Calculated properties

| Formula | Space group | Theory | Result | observed |
|---|---|---|---|---|
| FeCoNa$_{2}$F$_{8}$ | Cmmm | r²SCAN+U | energy above hull 24 meV/atom; density 3.41 g/cm³ | - |
| MoCaSbO$_{6}$ | C2/c | r²SCAN+U | energy above hull 101 meV/atom; density 4.90 g/cm³; formation energy with spin-orbit coupling -2.208 eV/atom | - |
| C$_{16}$H$_{16}$Se$_{4}$ | P2$_{1}$/c | r²SCAN+rVV10 | energy above hull 373 meV/atom; cohesive energy 4.53 eV/atom; density 2.15 g/cm³ | - |
| Li4FeW3O12 | P2 | r²SCAN+U | energy above hull 55 meV/atom; density 6.32 g/cm³ | - |
| Ca3Al2As4 | Pnnm | DFT (r2SCAN) | energy above hull 0.0 meV/atom; cohesive energy 3.92 eV/atom; density 3.63 g/cm³ | Ca3Al2As4 (C2/c): density = 3.71 g/cm³ (X-ray density, X-ray diffraction) |
| VOF$_{2}$ | P2 | r²SCAN+U | energy above hull 30 meV/atom; density 3.47 g/cm³ | VOF2 (phase not stated): density = 3.396 g/cm³ (293 K, pycnometry) |
| LuTl$_{2}$KF$_{6}$ | I4/m | DFT (r2SCAN) | energy above hull 37 meV/atom; cohesive energy 4.56 eV/atom; density 6.45 g/cm³; formation energy with spin-orbit coupling -3.057 eV/atom | - |
| Pu$_{2}$Rb$_{2}$O$_{7}$ | Imma | DFT (r2SCAN) | energy above hull 25 meV/atom; cohesive energy 5.12 eV/atom; density 6.67 g/cm³; formation energy with spin-orbit coupling -2.660 eV/atom | - |
| Li5CuTe3 | C2/c | DFT (r2SCAN) | energy above hull 40 meV/atom; cohesive energy 3.03 eV/atom; density 4.05 g/cm³; formation energy with spin-orbit coupling -0.962 eV/atom | - |
| In$_{2}$AgCaBr$_{5}$ | Cmc2$_{1}$ | r²SCAN+rVV10 | energy above hull 64 meV/atom; cohesive energy 3.19 eV/atom; density 4.68 g/cm³ | - |
| Al$_{2}$InBa$_{3}$O$_{8}$ | C2/m | DFT (r2SCAN) | energy above hull 70 meV/atom; cohesive energy 5.53 eV/atom; density 5.51 g/cm³ | - |
| ZnRb$_{3}$Cl$_{5}$ | I4/mcm | r²SCAN+rVV10 | energy above hull 0.0 meV/atom; cohesive energy 3.26 eV/atom; density 3.15 g/cm³ | - |
| MnRaS$_{2}$ | Cmcm | r²SCAN+rVV10 | energy above hull 0.0 meV/atom; cohesive energy 4.58 eV/atom; density 5.47 g/cm³; formation energy with spin-orbit coupling -1.761 eV/atom | - |
| NbK$_{2}$Si$_{6}$O$_{15}$ | P$\bar{1}$ | DFT (r2SCAN) | energy above hull 0.0 meV/atom; cohesive energy 6.19 eV/atom; density 2.92 g/cm³ | - |
| layered perovskite NiK$_{2}$F$_{4}$ | - | r²SCAN+U | energy above hull 0.0 meV/atom; density 3.37 g/cm³ | - |
| Fe$_{2}$O$_{4}$B | P2$_{1}$/c | r²SCAN+U | energy above hull 25 meV/atom; density 4.44 g/cm³ | - |